Simulation summary

Task: estimate the r²SCAN+rVV10 result for Cs2RbYCl6 (space group Pmmn).
Answer: ΔE(VB1–VB2) 0.00 eV

Task: estimate the r²SCAN with HSE06 band edges result for a native O interstitial (O<sub>i</sub>) in ordered Hf<sub>0.75</sub>Ti<sub>0.25</sub>O<sub>2</sub> (space group I-42m) (at the allowed chemical potentials that minimize its formation energy).
Answer: defect formation energy at the valence band maximum (q = +3) -0.10 eV, defect formation energy at the valence band maximum (q = +1) 2.06 eV, defect formation energy at the valence band maximum (q = 0) 2.94 eV, defect formation energy at the valence band maximum (q = -1) 5.51 eV and defect formation energy at the valence band maximum (q = -2) 7.72 eV

Task: estimate the DFT-HSE06 result for the (010) alpha-BO<sub>7</sub>PZn<sub>3</sub> surface (a half-occupied layer of Zn termination above BO<sub>2</sub>, from the bulk band edges).
Answer: E<sub>vac</sub> − E<sub>CBM</sub> 2.27 eV

Q: What does r²SCAN+rVV10 give for C15H10BrClO3 (space group P-1)?
A: The energy above hull (E<sub>hull</sub>) is 251 meV per atom, the cohesive energy is 5.19 eV/atom and the density is 1.77 g/cm3.